DFT results

Within r²SCAN, monoclinic Ba2BiSbO6 is found to have a phonon entropy Sph(50 K) of 35 J/(mol K), a phonon entropy Sph(100 K) of 98 J/(mol K), a phonon entropy Sph(200 K) of 205 J/(mol K), a phonon entropy Sph(298 K) of 284 J/(mol K), a phonon entropy Sph(600 K) of 443 J/(mol K) and a phonon entropy Sph(1000 K) of 567 J/(mol K).
Within r²SCAN+U, LaCrSbO6 (Cc, monoclinic) is found to have a phonon entropy Sph(50 K) of 14.4 J/(mol K), a phonon entropy Sph(100 K) of 45.9 J/(mol K), a phonon entropy Sph(200 K) of 113.4 J/(mol K), a phonon entropy Sph(298 K) of 173.7 J/(mol K), a phonon entropy Sph(600 K) of 306.9 J/(mol K) and a phonon entropy Sph(1000 K) of 415.8 J/(mol K).
Within r²SCAN+rVV10, Zn(N3)2 (P21/c) is found to have a phonon entropy Sph(50 K) of 18.9 J/(mol K), a phonon entropy Sph(100 K) of 51.8 J/(mol K), a phonon entropy Sph(200 K) of 107.8 J/(mol K), a phonon entropy Sph(298 K) of 149.8 J/(mol K), a phonon entropy Sph(600 K) of 240.1 J/(mol K) and a phonon entropy Sph(1000 K) of 317.1 J/(mol K).
Pd2CrO6 (P-1) was studied in r²SCAN+rVV10, where its phonon entropy Sph(50 K) equals 9.9 J/(mol K), its phonon entropy Sph(100 K) equals 31.5 J/(mol K), its phonon entropy Sph(200 K) equals 88.2 J/(mol K), its phonon entropy Sph(298 K) equals 144.0 J/(mol K), its phonon entropy Sph(600 K) equals 275.4 J/(mol K) and its phonon entropy Sph(1000 K) equals 383.4 J/(mol K).
BaAl2(P2O7)2 (P-1, triclinic) was studied in r²SCAN, where its phonon entropy Sph(50 K) equals 19 J/(mol K), its phonon entropy Sph(100 K) equals 67 J/(mol K), its phonon entropy Sph(200 K) equals 187 J/(mol K), its phonon entropy Sph(298 K) equals 298 J/(mol K), its phonon entropy Sph(600 K) equals 569 J/(mol K) and its phonon entropy Sph(1000 K) equals 808 J/(mol K).
C9H9Br2CuN2 (C2/m) was studied in r²SCAN+rVV10, where its phonon entropy Sph(50 K) equals 53 J/(mol K), its phonon entropy Sph(100 K) equals 122 J/(mol K), its phonon entropy Sph(200 K) equals 228 J/(mol K), its phonon entropy Sph(298 K) equals 310 J/(mol K), its phonon entropy Sph(600 K) equals 520 J/(mol K) and its phonon entropy Sph(1000 K) equals 729 J/(mol K).
Within r²SCAN, PrBi2O4Cl (P4/mmm) is found to have a phonon entropy Sph(50 K) of 26.4 J/(mol K), a phonon entropy Sph(100 K) of 76.0 J/(mol K), a phonon entropy Sph(200 K) of 160.8 J/(mol K), a phonon entropy Sph(298 K) of 225.6 J/(mol K), a phonon entropy Sph(600 K) of 353.6 J/(mol K) and a phonon entropy Sph(1000 K) of 452.8 J/(mol K).
Ir3Sn7 (Im-3m, cubic) was studied in r²SCAN, where its phonon entropy Sph(50 K) equals 45 J/(mol K), its phonon entropy Sph(100 K) equals 145 J/(mol K), its phonon entropy Sph(200 K) equals 292 J/(mol K), its phonon entropy Sph(298 K) equals 387 J/(mol K), its phonon entropy Sph(600 K) equals 558 J/(mol K) and its phonon entropy Sph(1000 K) equals 684 J/(mol K).
Within r²SCAN, LaHO (P4/nmm) is found to have a phonon entropy Sph(50 K) of 4.5 J/(mol K), a phonon entropy Sph(100 K) of 16.2 J/(mol K), a phonon entropy Sph(200 K) of 39.0 J/(mol K), a phonon entropy Sph(298 K) of 57.3 J/(mol K), a phonon entropy Sph(600 K) of 98.7 J/(mol K) and a phonon entropy Sph(1000 K) of 133.8 J/(mol K).
Within r²SCAN, ThB2O5 (C2/c, monoclinic) is found to have a phonon entropy Sph(50 K) of 12.8 J/(mol K), a phonon entropy Sph(100 K) of 43.2 J/(mol K), a phonon entropy Sph(200 K) of 99.2 J/(mol K), a phonon entropy Sph(298 K) of 144.8 J/(mol K), a phonon entropy Sph(600 K) of 247.2 J/(mol K) and a phonon entropy Sph(1000 K) of 336.8 J/(mol K).
Within r²SCAN+rVV10, Cu2CdIn2Se5 (Cm, monoclinic) is found to have a phonon entropy Sph(50 K) of 71 J/(mol K), a phonon entropy Sph(100 K) of 168 J/(mol K), a phonon entropy Sph(200 K) of 312 J/(mol K), a phonon entropy Sph(298 K) of 405 J/(mol K), a phonon entropy Sph(600 K) of 576 J/(mol K) and a phonon entropy Sph(1000 K) of 702 J/(mol K).
PtSeS (P21/m) was studied in r²SCAN+rVV10, where its phonon entropy Sph(50 K) equals 8.4 J/(mol K), its phonon entropy Sph(100 K) equals 26.4 J/(mol K), its phonon entropy Sph(200 K) equals 61.5 J/(mol K), its phonon entropy Sph(298 K) equals 87.6 J/(mol K), its phonon entropy Sph(600 K) equals 137.1 J/(mol K) and its phonon entropy Sph(1000 K) equals 174.9 J/(mol K).
Rb2KH3 (Immm, orthorhombic) was studied in r²SCAN+rVV10, where its phonon entropy Sph(50 K) equals 35.4 J/(mol K), its phonon entropy Sph(100 K) equals 78.0 J/(mol K), its phonon entropy Sph(200 K) equals 133.2 J/(mol K), its phonon entropy Sph(298 K) equals 174.6 J/(mol K), its phonon entropy Sph(600 K) equals 263.4 J/(mol K) and its phonon entropy Sph(1000 K) equals 336.0 J/(mol K).
NaHoNiWO6 (P2_1, monoclinic) was studied in r²SCAN+U, where its phonon entropy Sph(50 K) equals 12 J/(mol K), its phonon entropy Sph(100 K) equals 50 J/(mol K), its phonon entropy Sph(200 K) equals 132 J/(mol K), its phonon entropy Sph(298 K) equals 202 J/(mol K), its phonon entropy Sph(600 K) equals 353 J/(mol K) and its phonon entropy Sph(1000 K) equals 475 J/(mol K).
Within r²SCAN+rVV10, alpha-GeSe (Pnma) is found to have a phonon entropy Sph(50 K) of 12.6 J/(mol K), a phonon entropy Sph(100 K) of 32.2 J/(mol K), a phonon entropy Sph(200 K) of 61.0 J/(mol K), a phonon entropy Sph(298 K) of 79.8 J/(mol K), a phonon entropy Sph(600 K) of 113.8 J/(mol K) and a phonon entropy Sph(1000 K) of 139.2 J/(mol K). When it is measured, the standard entropy is 78.2 J/(mol K) (298 K).
AgCoPO4 (P-1, triclinic) was studied in r²SCAN+U, where its phonon entropy Sph(50 K) equals 18.2 J/(mol K), its phonon entropy Sph(100 K) equals 49.7 J/(mol K), its phonon entropy Sph(200 K) equals 107.1 J/(mol K), its phonon entropy Sph(298 K) equals 152.6 J/(mol K), its phonon entropy Sph(600 K) equals 251.3 J/(mol K) and its phonon entropy Sph(1000 K) equals 333.9 J/(mol K).
Within r²SCAN, Ca4CeN4 (C2/m, monoclinic) is found to have a phonon entropy Sph(50 K) of 10.8 J/(mol K), a phonon entropy Sph(100 K) of 49.5 J/(mol K), a phonon entropy Sph(200 K) of 139.5 J/(mol K), a phonon entropy Sph(298 K) of 211.5 J/(mol K), a phonon entropy Sph(600 K) of 356.4 J/(mol K) and a phonon entropy Sph(1000 K) of 468.0 J/(mol K).
Within r²SCAN, Hf5Ga2C3 (R-3m) is found to have a phonon entropy Sph(50 K) of 26 J/(mol K), a phonon entropy Sph(100 K) of 91 J/(mol K), a phonon entropy Sph(200 K) of 197 J/(mol K), a phonon entropy Sph(298 K) of 274 J/(mol K), a phonon entropy Sph(600 K) of 431 J/(mol K) and a phonon entropy Sph(1000 K) of 554 J/(mol K).
ThRh2 (P6_3/mmc, hexagonal) was studied in r²SCAN, where its phonon entropy Sph(50 K) equals 23.4 J/(mol K), its phonon entropy Sph(100 K) equals 59.4 J/(mol K), its phonon entropy Sph(200 K) equals 106.5 J/(mol K), its phonon entropy Sph(298 K) equals 135.3 J/(mol K), its phonon entropy Sph(600 K) equals 186.9 J/(mol K) and its phonon entropy Sph(1000 K) equals 225.0 J/(mol K).
Within r²SCAN+rVV10, CaMgTe2 (R-3m, rhombohedral) is found to have a phonon entropy Sph(50 K) of 22.0 J/(mol K), a phonon entropy Sph(100 K) of 62.4 J/(mol K), a phonon entropy Sph(200 K) of 121.2 J/(mol K), a phonon entropy Sph(298 K) of 158.8 J/(mol K), a phonon entropy Sph(600 K) of 227.2 J/(mol K) and a phonon entropy Sph(1000 K) of 277.6 J/(mol K).
Within r²SCAN+U, CoAs2O4 (P4_2/m, tetragonal) is found to have a phonon entropy Sph(50 K) of 12.6 J/(mol K), a phonon entropy Sph(100 K) of 42.0 J/(mol K), a phonon entropy Sph(200 K) of 100.8 J/(mol K), a phonon entropy Sph(298 K) of 150.5 J/(mol K), a phonon entropy Sph(600 K) of 256.2 J/(mol K) and a phonon entropy Sph(1000 K) of 340.9 J/(mol K).
Fe2Co3 (I4/mmm) was studied in r²SCAN, where its phonon entropy Sph(50 K) equals 3.5 J/(mol K), its phonon entropy Sph(100 K) equals 25.0 J/(mol K), its phonon entropy Sph(200 K) equals 80.0 J/(mol K), its phonon entropy Sph(298 K) equals 122.5 J/(mol K), its phonon entropy Sph(600 K) equals 205.0 J/(mol K) and its phonon entropy Sph(1000 K) equals 267.5 J/(mol K).
Sr2Sn3O8 (P6_3mc, hexagonal) was studied in r²SCAN, where its phonon entropy Sph(50 K) equals 22 J/(mol K), its phonon entropy Sph(100 K) equals 74 J/(mol K), its phonon entropy Sph(200 K) equals 182 J/(mol K), its phonon entropy Sph(298 K) equals 274 J/(mol K), its phonon entropy Sph(600 K) equals 473 J/(mol K) and its phonon entropy Sph(1000 K) equals 632 J/(mol K).
Within r²SCAN, ScInIrO6 (P-31c) is found to have a phonon entropy Sph(50 K) of 9.9 J/(mol K), a phonon entropy Sph(100 K) of 39.6 J/(mol K), a phonon entropy Sph(200 K) of 106.2 J/(mol K), a phonon entropy Sph(298 K) of 166.5 J/(mol K), a phonon entropy Sph(600 K) of 300.6 J/(mol K) and a phonon entropy Sph(1000 K) of 409.5 J/(mol K).